DFT results

compound & space group & case & method & remark & calculated minimum direct band gap [eV] & expt. \\
\hline
K2 Nb1 O6 Ta1 & R3m, no. 160 & under biaxial strain of -2.25% in the (0001) plane & GW (G0W0 from PBE) & - & 3.372 & - \\
rutile SnO2 & P42/mnm & - & PBE & doubtful: the gap is so narrow that the bands may be crossed or inverted & 0.060 & band gap 3.7 eV (rutile, 0 K) \\
cubic GaP & - & under biaxial strain of -0.8% in the (001) plane & GW (G0W0 from PBE) & - & 2.843 & unstrained GaP (zincblende, F-43m): smallest direct gap 2.8 eV (Γ15v to Γ1c) \\
Ga2AlAs2Sb & I-4m2 & - & r2SCAN & - & 0.687 & - \\
wurtzite ZnO & P6₃mc, no. 186 & under biaxial strain of +1.2% in the (0001) plane & HSE06@PBE & - & 2.565 & unstrained ZnO (wurtzite, P63mc): band gap 3.37 eV (bulk) \\
In2 S1 Se1 & R3m, no. 160 & nanosheet, thickness of 4 layers & r2SCAN+D4 & - & 1.212 & - \\
Al1 B1 N2 & P4̄m2, no. 115 & under biaxial strain of +3% in the (001) plane & HSE06@PBE & - & 4.208 & - \\
rock-salt CsF & Fm-3m & at 6 GPa & GLLB-SC & - & 9.969 & - \\